DFT results

We ran r2SCAN on tetragonal SrMg₄ in I4/m, #87 and found that its unit cell volume is 280.8 Å³, its number of formula units Z is 2 and its volume per atom is 28.08 Å³.

When hexagonal LuYIr₆C₄ in P6/mmm, #191 is calculated with RPBE, the unit cell volume (12 atoms) is 159.7 Å³.

We ran r2SCAN on MgCuSb in P63/mmc and found that its unit cell volume (Z = 2) is 122.3 Å³.

We ran r2SCAN on tetragonal Ni₅AlGe in P4/mmm, #123 and found that its unit cell volume is 83.16 Å³ and its number of formula units Z is 1.

We ran SevenNet-l3i5 (machine-learned potential) on monoclinic In₂B₂AlP₅ in Cm, #8 and found that its unit cell volume is 348.8 Å³ and its number of atoms in the cell is 20.

When tetragonal Ir₂GaB₂ in I4/mmm, #139 is calculated with PBE, the unit cell volume (Z = 2) is 116.5 Å³.

We ran rVV10 on orthorhombic NbWMo₂Se₈ in Pmm2, #25 and found that its unit cell volume (Z = 1) is 260.1 Å³ and its volume per atom is 21.67 Å³.

When monoclinic TaS3 in P21/m is calculated with r²SCAN+rVV10, the unit cell volume is 449.8 Å³, the number of atoms in the cell is 24 and the volume per atom is 18.74 Å³.

When orthorhombic AgMg₂AlTe₄ in Pmn2₁, #31 is calculated with HSE06+D3, the unit cell volume (16 atoms) is 490.7 Å³.

When tetragonal In₂AlNSb₂ in I4̄m2, #119 is calculated with PET-MAD-S 1.6 (machine-learned potential), the unit cell volume (12 atoms) is 306.5 Å³.

We ran PBEsol on trigonal Hg₂SSe in P3m1, #156 and found that its unit cell volume is 216.5 Å³ and its number of atoms in the cell is 8.

When Ga4AlAs3Sb2 in Cm is calculated with PBE, the unit cell volume is 521.9 Å³ and the number of formula units Z is 2.

We ran rev-vdW-DF2 on hexagonal ScBC in P6₃/mmc, #194 and found that its unit cell volume is 53.16 Å³ and its number of atoms in the cell is 6.

We ran PBEsol on monoclinic MgAs₂P₂ in P2₁/c, #14 and found that its unit cell volume is 212.1 Å³, its number of formula units Z is 2 and its volume per atom is 21.21 Å³.

We ran GFN1-xTB (tight binding) on monoclinic W₄S₄Se₃Te in Pm, #6 (remark: doubtful: it relaxed to a cell whose proportions differ from the given one's by over 8%) and found that its unit cell volume is 214.5 Å³, its number of atoms in the cell is 12 and its volume per atom is 17.88 Å³.

We ran r2SCAN on orthorhombic LaEuAg₂Cu₂Ge₄ in C222, #21 and found that its unit cell volume (20 atoms) is 388.8 Å³.

We ran PBEsol on BaVCoP2 in I-4m2 and found that its unit cell volume (Z = 2) is 183.0 Å³.

We ran HISS on monoclinic KCl₂ in C2/m, #12 and found that its unit cell volume is 403.9 Å³, its number of atoms in the cell is 12 and its volume per atom is 33.65 Å³.

We ran r²SCAN+rVV10 on monoclinic HgSn₂Se₃ in C2/m, #12 and found that its unit cell volume is 318.5 Å³ and its number of atoms in the cell is 12.

When hexagonal TiNbGe in P6̄2m, #189 is calculated with PBEsol, the unit cell volume is 144.7 Å³ and the number of formula units Z is 3.

We ran r²SCAN+U on rhombohedral FeCrO₃ in R3c, #161 and found that its unit cell volume (hexagonal axes) is 297.6 Å³ and its number of formula units Z is 6.

When hexagonal ZrCu₂ in P6/mmm, #191 is calculated with r2SCAN, the unit cell volume (Z = 1) is 45.39 Å³.

When hexagonal CaAuBi in P6̄2m, #189 is calculated with r2SCAN, the unit cell volume (Z = 3) is 234.3 Å³.

When monoclinic Sb₂Se₃ in C2/m, #12 is calculated with PBE+D3(BJ), the unit cell volume is 522.0 Å³, the number of formula units Z is 4 and the volume per atom is 26.10 Å³.